Calculated properties

Within PBEsol, monoclinic ordered Zr0.5Ti0.5S2 in P2_1/m is found to have a cell volume of 219.5 Å³ and a number of atoms in the cell of 12.
trigonal NaAg2Br2I in P3m1 was studied in PBEsol, where its cell volume equals 153.1 Å³, its number of formula units Z equals 1 and its volume per atom equals 25.52 Å³.
tetragonal LaPd2B2C in I4/mmm was studied in PET-MAD-S 1.6 (machine-learned potential), where its cell volume equals 160.5 Å³ and its number of formula units Z equals 2.
CsHf2Ge2S2 in I4/mmm was studied in r2SCAN+rVV10, where its cell volume equals 295.1 Å³, its number of formula units Z equals 2 and its volume per atom equals 21.08 Å³.
Within PET-MAD-S 1.6 (machine-learned potential), tetragonal CaIn2As in P4/mmm is found to have a cell volume (Z = 1) of 98.00 Å³.
Within optB86b-vdW, In3AlP2As2 in P3m1 is found to have a cell volume of 207.5 Å³ and a number of formula units Z of 1.
Within PBE, Lu2InSbO6 in R3 is found to have a cell volume (hexagonal axes, Z = 3) of 430.2 Å³.
Within r2SCAN+rVV10, tetragonal CsNaSe in P4/nmm is found to have a cell volume of 196.9 Å³, a number of formula units Z of 2 and a volume per atom of 32.81 Å³.